Mn-Ir compound Mn2Ir (Cmcm, no. 63), double counting: fixed, kelvin: 600 by r2SCAN+DMFT at 600 K with a fixed double counting, paramagnetic => paramagnet's gap by DMFT 0.0 eV, largest instantaneous local moment along one axis by DMFT 3.30 μB
La4Ni3Zn (Pmm2) by r2SCAN+DMFT at 600 K with a fixed double counting, paramagnetic => paramagnet's gap by DMFT 0.0 eV, mass enhancement by DMFT 1.06, electronic heat capacity coefficient γ by DMFT, per formula unit 16.8 mJ/(mol K²), largest instantaneous local moment along one axis by DMFT 0.99 μB, paramagnet's largest lasting local moment along one axis by DMFT 0.04 μB
RuTl3H6 (R-3m), double counting: fixed, bands: r2scan, kelvin: 600 by r2SCAN+DMFT at 600 K with a fixed double counting, paramagnetic => paramagnet's gap by DMFT 0.0 eV, paramagnet's largest lasting local moment along one axis by DMFT 0.60 μB, largest instantaneous local moment along one axis by DMFT 1.48 μB
L21 Co2NbGa by PBEsol+DMFT at 600 K with a fixed double counting, paramagnetic => paramagnet's gap by DMFT 0.0 eV, mass enhancement by DMFT 2.03, electronic heat capacity coefficient γ by DMFT, per formula unit 28.2 mJ/(mol K²), instantaneous local moment by DMFT 1.692 μB, lasting local moment by DMFT 0.56 μB
La2Fe2GaGe3 (lanthanum iron gallium germanide) (P1, no. 1), u: 5.4, j: 0.68, double counting: fixed, bands: r2scan, kelvin: 500 by r2SCAN+DMFT at 500 K with U = 5.4 eV, J = 0.68 eV and a fixed double counting, paramagnetic => paramagnet's gap by DMFT 0.0 eV, paramagnet's largest lasting local moment along one axis by DMFT 0.76 μB, largest instantaneous local moment along one axis by DMFT 1.92 μB
YMoO3 (yttrium molybdenum oxide) (Pnma, no. 62), u: 3.5, double counting: following, bands: r2scan, kelvin: 600 by r2SCAN+DMFT at 600 K with U = 3.5 eV, paramagnetic => paramagnet's gap by DMFT 1.34 eV, paramagnet's largest lasting local moment along one axis by DMFT 2.65 μB, largest instantaneous local moment along one axis by DMFT 2.84 μB
TiNb3Se6 (titanium niobium selenide) (P6322, no. 182), double counting: fixed, bands: pbesol, kelvin: 600 by PBEsol+DMFT at 600 K with a fixed double counting, paramagnetic => paramagnet's gap by DMFT 0.0 eV, mass enhancement by DMFT 2.91, electronic heat capacity coefficient γ by DMFT, per formula unit 99.7 mJ/(mol K²), paramagnet's largest lasting local moment along one axis by DMFT 1.03 μB, largest instantaneous local moment along one axis by DMFT 1.69 μB
ZrTiC (zirconium titanium carbide) (R3m, no. 160), double counting: fixed, bands: pbesol, kelvin: 600 by PBEsol+DMFT at 600 K with a fixed double counting, paramagnetic => paramagnet's gap by DMFT 0.0 eV, mass enhancement by DMFT 1.10, electronic heat capacity coefficient γ by DMFT, per formula unit 4.3 mJ/(mol K²), paramagnet's largest lasting local moment along one axis by DMFT 0.10 μB, largest instantaneous local moment along one axis by DMFT 1.55 μB
HfTi3As2 (I4mm) by PBEsol+DMFT at 600 K with a fixed double counting, paramagnetic => paramagnet's gap by DMFT 0.0 eV, mass enhancement by DMFT 1.25, electronic heat capacity coefficient γ by DMFT, per formula unit 10.0 mJ/(mol K²), largest instantaneous local moment along one axis by DMFT 1.65 μB, paramagnet's largest lasting local moment along one axis by DMFT 0.20 μB
Ti-Mo-Fe compound Ti2MoFe6 (R-3m, no. 166), double counting: fixed, bands: pbesol, kelvin: 600 by PBEsol+DMFT at 600 K with a fixed double counting, paramagnetic => paramagnet's gap by DMFT 0.0 eV, mass enhancement by DMFT 1.99, electronic heat capacity coefficient γ by DMFT, per formula unit 76.7 mJ/(mol K²), paramagnet's largest lasting local moment along one axis by DMFT 0.96 μB, largest instantaneous local moment along one axis by DMFT 2.04 μB
Co2MnSi (Imm2), double counting: fixed, bands: r2scan, kelvin: 600 by r2SCAN+DMFT at 600 K with a fixed double counting, paramagnetic => paramagnet's gap by DMFT 0.0 eV, paramagnet's largest lasting local moment along one axis by DMFT 2.63 μB, largest instantaneous local moment along one axis by DMFT 3.03 μB [expt.: Co2MnSi (full-Heusler, Fm-3m): band gap = 0 eV (metallic, no gap)]
Fe-Ir compound Fe3Ir13 (Amm2, no. 38) by r2SCAN+DMFT at 600 K with a fixed double counting, paramagnetic => paramagnet's gap by DMFT 0.0 eV, largest instantaneous local moment along one axis by DMFT 2.20 μB, paramagnet's largest lasting local moment along one axis by DMFT 1.23 μB
TiMn2SiC2 (P63/mmc, no. 194), double counting: fixed, bands: r2scan, kelvin: 600 by r2SCAN+DMFT at 600 K with a fixed double counting, paramagnetic => paramagnet's gap by DMFT 0.0 eV, paramagnet's largest lasting local moment along one axis by DMFT 0.80 μB, largest instantaneous local moment along one axis by DMFT 2.06 μB
Hf-Nb-Fe-Rh compound Hf2Nb2Fe7Rh (R3m, no. 160), double counting: fixed, bands: r2scan, kelvin: 600 by r2SCAN+DMFT at 600 K with a fixed double counting, paramagnetic => paramagnet's gap by DMFT 0.0 eV, paramagnet's largest lasting local moment along one axis by DMFT 0.84 μB, largest instantaneous local moment along one axis by DMFT 1.99 μB